First-principles data

compound & symmetry & system & method & remark & net magnetic moment μ [μ_B/atom] \\
\hline
Pr3Mg3CuAg2 & P-62m & - & GGA-PBE & 4f moments left out & 0.00 \\
TiCuSb & P6$_3$/mmc & - & r²SCAN & - & 0.34 \\
Cs$_3$Fe$_5$O$_{12}$ & Pm & - & r2SCAN+U & - & 0.00 \\
Rb2AgRhI6 & P-3m1 & - & r2SCAN+rVV10 & - & 0.00 \\
YPdZnSi$_2$ & I-4m2 & - & r²SCAN & - & 0.00 \\
NiTiS$_2$ & P3m1 & - & DFT-LDA & - & 0.00 \\
α-PdCl$_2$ & Pnnm & - & r2SCAN+rVV10 & - & 0.00 \\
Ca$_3$PtI$_4$ & P-3m1 & - & r2SCAN+rVV10 & - & 0.00 \\
K$_3$Ca$_2$La$_3$S$_8$ & R-3m & - & r²SCAN & - & 0.00 \\
Al$_3$VO$_7$ & R3 & - & r²SCAN & - & 0.00 \\
LuPd2Pb & P63/mmc & - & r²SCAN & - & 0.00 \\
CdGe$_2$O$_5$ & C2/c & - & r²SCAN & - & 0.00 \\
Ta$_7$Te$_{24}$I$_{10}$ & P-1 & - & r2SCAN+rVV10 & - & 0.00 \\
Cu2ZnCl4 & I-42m & - & r2SCAN+rVV10 & - & 0.00 \\
EuIrAs & I4$_1$md & - & r²SCAN & - & 0.00 \\
cesium hexachlorocerate(IV) & P-3m1 & - & r2SCAN+rVV10 & - & 0.00 \\
MnPtAs & Pmmn & - & r²SCAN & - & 1.36 \\
Mn$_2$ZnAl & Fm-3m & - & r²SCAN & - & 1.74 \\
Mg$_2$Pd$_2$Sn & R-3m & - & GGA-PBEsol & - & 0.00 \\
NaTlS2 & I-42d & - & GGA-PBEsol & - & 0.00 \\
cubic antiperovskite Ca$_3$GeO & Pm-3m & - & r²SCAN & - & 0.00 \\
BaHgGe & P-6m2 & - & r²SCAN & - & 0.00 \\
beta-BaCu$_4$S$_3$ & - & - & r²SCAN & - & 0.00 \\
VC$_2$ & P6/mmm & on the lattice of VB2 & GGA-PBE & - & 0.00 \\